Simulation summary

We ran r²SCAN+U on orthorhombic U2Ra2O7 (Cmcm) and found that its formation energy is -3.44 eV/atom.
When rhombohedral PbZnF6 (R-3) (ε_[1-100] = +1%, uniaxial) is calculated with DFT-HSE06, the computed smallest direct gap is 4.165 eV, the energy relative to the unstrained cell is 0.124 meV/atom and the uniaxial stress, positive in tension is 0.274 GPa.
When monoclinic InAg2Sc8 (C2/m) is calculated with DFT-r2SCAN, the log moment slope with log volume is 0.91 and the hydrostatic bulk modulus is 64.1 GPa.
When monoclinic Cd2Cs2OSe2 (C2/m) is calculated with DFT-PBEsol, the computed band gap is 1.50 eV.
When the (001) face of orthorhombic CoGdSi2 (Cmcm) (outermost layer CoGdSi2, subsurface CoGdSi2) is calculated with DFT-r2SCAN, the moment within spheres of topmost atoms (Gd) is 7.09 μB.
When the (101) face of tetragonal YMg4Ca5 (P4/mmm) (film thickness 7.6 Å) is calculated with DFT-HSE06 (remark: doubtful: it includes the strain energy of another functional's geometry), the surface energy is 0.66 J/m2.
When monoclinic Pd2Ca3Sr4 (C2/m) is calculated with DFT-r2SCAN, the elastic constant (C11) is 31.9 GPa, the elastic constant (C12) is 15.3 GPa, the elastic constant (C13) is 14.0 GPa, the elastic constant (C22) is 40.8 GPa, the elastic constant (C23) is 15.0 GPa and the elastic constant (C33) is 26.4 GPa.
We ran r²SCAN+U on RbIn2PuI6 (R3) and found that its other spins edge below the valence band top is 0.06 eV and its other spins edge above the conduction band bottom is 1.75 eV.
When monoclinic NpY2Rb2S6 (C2/m) is calculated with r²SCAN+rVV10, the electrons per atom (filled shells, Rb 4p) is 6.0, the band centre from the valence band top (filled shells, Rb 4p) is -10.37 eV, the electrons per atom (filled shells, Y 4d) is 1.7, the electrons per atom (filled shells, Np 6d) is 2.3, the electrons per atom (filled shells, Np 5f) is 3.9 and the band centre from the valence band top (filled shells, Np 5f) is -0.52 eV.
When orthorhombic Mo2NbB4 (Immm) is calculated with DFT-r2SCAN, the states at the Fermi level per eV per atom of its element (Nb 4d) is 0.44, the states at the Fermi level per eV per atom of its element (Mo 4d) is 0.77 and the states at the Fermi level per eV per atom of its element (B 2p) is 0.084.
When monoclinic barium selenite (P21/m) is calculated with DFT-r2SCAN, the computed least direct gap is 4.36 eV.
When Sn substituting for Te in gamma-tellurium(IV) oxide (P212121) is calculated with r²SCAN with HSE06 band edges (remark: further charges may be stable), the transition level above valence band (0/-1) is 2.13 eV, the transition level below conduction band (0/-1) is 2.11 eV, the transition level above valence band (-1/-2) is 2.19 eV and the transition level below conduction band (-1/-2) is 2.06 eV.